Simulation summary

Formula  Symmetry  System  Method  Remark  Result
CaBe(CO3)2  Pc  -  hybrid DFT (HSE06)  -  calculated minimum direct energy gap 7.31 eV
VCoNiZn  P4mm  -  DFT (r2SCAN)  -  net spin moment 0.53 μ_B/atom
Cs2K2Mg4SbAs3  I4mm  (001)-plane biaxial strain: +0.75%  optB88-vdW  -  cell volume per atom 30.8 Å3/atom
HfZrOs2Ir2Al2  P-4m2  -  DFT (r2SCAN)  -  ΔHf -0.86 eV atom⁻¹
Ni4GeSi3 (001)  Pm  Si-terminated, with Ni, Ni, Si and Si beneath  DFT (r2SCAN)  -  work function Φ 4.51 eV
Y6GeAs2S3  C2/m  -  DFT (r2SCAN)  -  bulk modulus B0 84 GPa
As  Cmce  -  r²SCAN+SOC  The undoped crystal's own electrons and holes change the coefficient by 10 μV/K or more up to 10¹⁹ per cm³ at 300 K, up to 10¹⁹ at 600 K and up to 10²⁰ at 900 K, and the second set's often at heavier doping and lower temperature too. Those values, of which some even have their sign reversed, hang on the gap, and on giving electrons and holes the same relaxation time. r2SCAN usually makes a gap too narrow. HSE06 gives these bands a gap of 0.28 eV  intrinsic a-axis thermopower at 300 K 80 uV/K; intrinsic a-axis thermopower at 600 K 73 uV/K; intrinsic a-axis thermopower at 900 K 48 uV/K; thermopower S (undoped, b direction, 300 K) -158 uV/K; thermopower S (undoped, b direction, 600 K) -152 uV/K; thermopower S (undoped, b direction, 900 K) -154 uV/K
Cs3Ca2I2Cl5  I4/mmm  -  r²SCAN+rVV10  -  effective mass of electrons 0.83 mₑ
Mg5NiAg4  P4/mmm  -  DFT (r2SCAN)  -  shear modulus 30.7 GPa; E-modulus 81.0 GPa; lateral contraction ratio ν 0.32; mass density 5.92 g/cm^3; B 74.8 GPa; universal anisotropy index A^U 3.8
ZrCoNiIn  F-43m  -  DFT (r2SCAN)  -  volume-normalized absorption cross section of a small nanosphere in water (400–700 nm) 12 μm²/μm³; volume-normalized absorption cross section of a small nanosphere in water (700–1350 nm) 3.0 μm²/μm³
FrAm2Cl8  C2/m  -  r²SCAN+rVV10  -  Am 6d projected DOS at the Fermi level (states/eV per Am atom) 0.017; Am 5f projected DOS at the Fermi level (states/eV per Am atom) 2.17; Cl 3p projected DOS at the Fermi level (states/eV per Cl atom) 0.32
PbSnSe2  P4/mmm  -  SCAN  -  cell volume per atom 28.2 Å3/atom